Simulation summary

| Formula | Symmetry | System | Method | Remark | Result |
|---|---|---|---|---|---|
| trigonal CsAl(SO4)2 | P-3m1, #164 | mobile electrons | r²SCAN + spin-orbit coupling | - | Seebeck coefficient at 900 K (doping 1e+18 per cm³) -551 μV/K; Seebeck coefficient at 900 K (doping 1e+19 per cm³) -354 μV/K; Seebeck coefficient at 900 K (doping 1e+20 per cm³) -169 μV/K |
| hexagonal CdS | P6_3mc, #186 | mobile electrons | r²SCAN + spin-orbit coupling | - | Seebeck coefficient at 900 K (doping 1e+18 per cm³) -409 μV/K; Seebeck coefficient at 900 K (doping 1e+19 per cm³) -220 μV/K; Seebeck coefficient at 900 K (doping 1e+20 per cm³) -82 μV/K |
| β-GaS | - | hole-type charge carriers | r²SCAN + spin-orbit coupling | - | Seebeck coefficient at 900 K (doping 1e+18 per cm³) 620 μV/K; Seebeck coefficient at 900 K (doping 1e+19 per cm³) 421 μV/K; Seebeck coefficient at 900 K (doping 1e+20 per cm³) 226 μV/K |
| trigonal Y2CH2 | P-3m1, #164 | hole-type charge carriers | r²SCAN + spin-orbit coupling | The undoped crystal's own electrons and holes change the coefficient by 10 μV/K or more up to 10²⁰ per cm³ at 300 K, up to 10²⁰ at 600 K and up to 10²⁰ at 900 K, and the second set's often at heavier doping and lower temperature too. Those values, of which some even have their sign reversed, hang on the overlap, and on giving electrons and holes the same relaxation time. r2SCAN can close a real gap. HSE06 gives these bands no gap | Seebeck coefficient at 900 K (doping 1e+18 per cm³) -45 μV/K; Seebeck coefficient at 900 K (doping 1e+19 per cm³) -44 μV/K; Seebeck coefficient at 900 K (doping 1e+20 per cm³) -33 μV/K; Seebeck coefficient at 900 K (doping 1e+21 per cm³) 26 μV/K |
| tetragonal Bi2Cu2O2SeS | P4mm, #99 | hole-type charge carriers | HSE06 + spin-orbit coupling | - | Seebeck coefficient at 900 K (doping 1e+18 per cm³) 13 μV/K; Seebeck coefficient at 900 K (doping 1e+19 per cm³) 544 μV/K; Seebeck coefficient at 900 K (doping 1e+20 per cm³) 379 μV/K; Seebeck coefficient at 900 K (doping 1e+21 per cm³) 192 μV/K |
| monoclinic PdSnSe3 | C2/m, #12 | hole-type charge carriers | r²SCAN + spin-orbit coupling | The undoped crystal's own electrons and holes change the coefficient by 10 μV/K or more up to 10¹⁹ per cm³ at 900 K, and the second set's often at heavier doping and lower temperature too. Those values hang on the gap, and on giving electrons and holes the same relaxation time. r2SCAN usually makes a gap too narrow | Seebeck coefficient at 900 K (doping 1e+18 per cm³) 123 μV/K; Seebeck coefficient at 900 K (doping 1e+19 per cm³) 430 μV/K; Seebeck coefficient at 900 K (doping 1e+20 per cm³) 251 μV/K; Seebeck coefficient at 900 K (doping 1e+21 per cm³) 105 μV/K |
| 2H-CuAlO2 | P6_3/mmc, #194 | mobile electrons | r²SCAN + spin-orbit coupling | - | Seebeck coefficient at 900 K (doping 1e+18 per cm³) -635 μV/K; Seebeck coefficient at 900 K (doping 1e+19 per cm³) -437 μV/K; Seebeck coefficient at 900 K (doping 1e+20 per cm³) -249 μV/K; Seebeck coefficient at 900 K (doping 1e+21 per cm³) -123 μV/K |
| trigonal SrCa2Te3 | P-3m1, #164 | hole-type charge carriers | HSE06 + spin-orbit coupling | - | Seebeck coefficient at 900 K (doping 1e+18 per cm³) 592 μV/K; Seebeck coefficient at 900 K (doping 1e+19 per cm³) 395 μV/K; Seebeck coefficient at 900 K (doping 1e+20 per cm³) 205 μV/K |
| orthorhombic BaCaPb | Pnma, #62 | mobile electrons | HSE06 + spin-orbit coupling | - | Seebeck coefficient at 900 K (doping 1e+18 per cm³) -113 μV/K; Seebeck coefficient at 900 K (doping 1e+19 per cm³) -187 μV/K; Seebeck coefficient at 900 K (doping 1e+20 per cm³) -181 μV/K; Seebeck coefficient at 900 K (doping 1e+21 per cm³) -96 μV/K |
| rhombohedral Bi2MgSnO6 | R3, #146 | mobile electrons | r²SCAN + spin-orbit coupling | - | Seebeck coefficient at 900 K (doping 1e+18 per cm³) -719 μV/K; Seebeck coefficient at 900 K (doping 1e+19 per cm³) -521 μV/K; Seebeck coefficient at 900 K (doping 1e+20 per cm³) -324 μV/K; Seebeck coefficient at 900 K (doping 1e+21 per cm³) -139 μV/K |
| wurtz-stannite Li2CdGeO4 | - | mobile electrons | r²SCAN + spin-orbit coupling | - | Seebeck coefficient at 900 K (doping 1e+18 per cm³) -510 μV/K; Seebeck coefficient at 900 K (doping 1e+19 per cm³) -314 μV/K; Seebeck coefficient at 900 K (doping 1e+20 per cm³) -137 μV/K |
| kesterite Cu2ZnSnSe4 | I-4, #82 | mobile electrons | r²SCAN + spin-orbit coupling | The undoped crystal's own electrons and holes change the coefficient by 10 μV/K or more up to 10¹⁸ per cm³ at 300 K, up to 10¹⁹ at 600 K and up to 10¹⁹ at 900 K, and the second set's often at heavier doping and lower temperature too. Those values hang on the gap, and on giving electrons and holes the same relaxation time. r2SCAN usually makes a gap too narrow. HSE06 gives these bands a gap of 0.75 eV | Seebeck coefficient at 900 K (doping 1e+18 per cm³) -79 μV/K; Seebeck coefficient at 900 K (doping 1e+19 per cm³) -114 μV/K; Seebeck coefficient at 900 K (doping 1e+20 per cm³) -148 μV/K |
| trigonal La2TeS2 | P-3m1, #164 | hole-type charge carriers | r²SCAN + spin-orbit coupling | - | Seebeck coefficient at 900 K (doping 1e+18 per cm³) 708 μV/K; Seebeck coefficient at 900 K (doping 1e+19 per cm³) 511 μV/K; Seebeck coefficient at 900 K (doping 1e+20 per cm³) 320 μV/K; Seebeck coefficient at 900 K (doping 1e+21 per cm³) 157 μV/K |